We ran r2SCAN meta-GGA on Ca2PdCuSb2 [P-6m2] and found that its Pd 4d orbital occupancy per atom is 9.5, its mean energy of the filled palladium 4d states measured from the Fermi level is -2.72 eV, its Cu 3d orbital occupancy per atom is 9.8, its mean energy of the filled copper 3d states measured from the Fermi level is -2.82 eV, its Sb 5s orbital occupancy per atom is 1.7 and its mean energy of the filled antimony 5s states measured from the Fermi level is -9.41 eV. When MgXe2 [P4/nmm] is calculated with r2SCAN+rVV10, the Xe 5p orbital occupancy per atom is 6.0 and the mean energy of the filled xenon 5p states measured from the Fermi level is -5.25 eV. We ran r2SCAN meta-GGA on Mn2ZrSe4 [P4122] and found that its Mn 3d orbital occupancy per atom is 5.3, its band center ε_3d − E_VBM of occupied Mn states is -3.08 eV, its Zr 4d orbital occupancy per atom is 2.6, its Se 4p orbital occupancy per atom is 4.9 and its band center ε_4p − E_VBM of occupied Se states is -2.99 eV. When Ba6As2ON [P21/c] is calculated with r2SCAN+rVV10, the Ba 5p orbital occupancy per atom is 5.9, the mean energy of the filled barium 5p states measured from the Fermi level is -14.58 eV, the As 4s orbital occupancy per atom is 1.8, the mean energy of the filled arsenic 4s states measured from the Fermi level is -10.60 eV, the As 4p orbital occupancy per atom is 4.7 and the mean energy of the filled arsenic 4p states measured from the Fermi level is -2.68 eV. When La3ScAl2O9 [P-3m1] is calculated with r2SCAN meta-GGA, the La 5d orbital occupancy per atom is 1.1, the band center ε_5d − E_VBM of occupied La states is -2.55 eV, the La 4f orbital occupancy per atom is 0.2, the band center ε_4f − E_VBM of occupied La states is -1.55 eV, the Sc 3d orbital occupancy per atom is 1.3 and the band center ε_3d − E_VBM of occupied Sc states is -2.77 eV. We ran r2SCAN meta-GGA on ordered ScCu2Ga1.5Al0.5 [P-4m2] and found that its Sc 3d orbital occupancy per atom is 1.8, its mean energy of the filled scandium 3d states measured from the Fermi level is -1.72 eV, its Cu 3d orbital occupancy per atom is 9.7, its mean energy of the filled copper 3d states measured from the Fermi level is -3.55 eV, its Ga 4s orbital occupancy per atom is 1.3 and its mean energy of the filled gallium 4s states measured from the Fermi level is -6.84 eV. We ran r2SCAN+rVV10 on CaMg2Sb2 [P-3m1] and found that its Sb 5s orbital occupancy per atom is 1.8, its band center ε_5s − E_VBM of occupied Sb states is -9.06 eV, its Sb 5p orbital occupancy per atom is 5.0 and its band center ε_5p − E_VBM of occupied Sb states is -2.10 eV. When RuAs4 [P-1] is calculated with r2SCAN meta-GGA, the Ru 4d orbital occupancy per atom is 7.4, the band center ε_4d − E_VBM of occupied Ru states is -2.09 eV, the As 4s orbital occupancy per atom is 1.6, the band center ε_4s − E_VBM of occupied As states is -11.19 eV, the As 4p orbital occupancy per atom is 3.3 and the band center ε_4p − E_VBM of occupied As states is -3.79 eV. We ran r2SCAN meta-GGA on hafnium indium carbide (Hf2InC) [R3m] and found that its C 2p orbital occupancy per atom is 3.3 and its mean energy of the filled carbon 2p states measured from the Fermi level is -3.69 eV. When Fr2Sn(NH2)6 [P-3] is calculated with r2SCAN meta-GGA, the Sn 5s orbital occupancy per atom is 0.9, the band center ε_5s − E_VBM of occupied Sn states is -7.22 eV, the Sn 5p orbital occupancy per atom is 1.3, the band center ε_5p − E_VBM of occupied Sn states is -3.47 eV, the N 2p orbital occupancy per atom is 4.4 and the band center ε_2p − E_VBM of occupied N states is -3.04 eV. We ran r2SCAN meta-GGA on NbCoNiB2 [I-4m2] and found that its B 2p orbital occupancy per atom is 2.7 and its mean energy of the filled boron 2p states measured from the Fermi level is -4.46 eV. We ran r2SCAN+rVV10 on BaIn2As2 [P63/mmc] and found that its Ba 5p orbital occupancy per atom is 6.0, its mean energy of the filled barium 5p states measured from the Fermi level is -14.11 eV, its In 5s orbital occupancy per atom is 1.1, its mean energy of the filled indium 5s states measured from the Fermi level is -6.15 eV, its In 5p orbital occupancy per atom is 1.8 and its As 4s orbital occupancy per atom is 1.6.